## orthorhombic InS [Pnnm], Be substituting for S, 1 in 16
PBEsol results
average bond length at the dopant site (3 nearest neighbors): 2.342 Å
per-atom volume change ΔV/V0: 2.619 %